Simulation summary

formula & symmetry & functional & remark & formation energy per atom [eV atom⁻¹] & observed \\
\hline
Cu1 Hf3 O24 V8 & P-1 & HSE06 & - & -2.69 & - \\
Ca1 Se2 & Pa-3 & r²SCAN+rVV10 & - & -1.46 & - \\
α-Co$_2$Si & - & AM05 & - & -0.57 & formation enthalpy = -117.2 kJ/mol (298 K) \\
Br2 Nb1 S2 & P-1 & r²SCAN+rVV10 & - & -1.01 & - \\
Ba1 Pd5 Sb4 & P4/n & r2SCAN & - & -0.56 & - \\
Cd1 Ga2 Te4 & R-3m & r2SCAN & doubtful: it includes the strain energy of another functional's geometry & -0.38 & - \\
Cu1 S3 Se1 & P2$_1$ & r²SCAN+rVV10 & - & 0.04 & - \\
Bi1 Pb2 Se4 Tl1 & P4/mmm & r²SCAN+rVV10 & - & -0.49 & - \\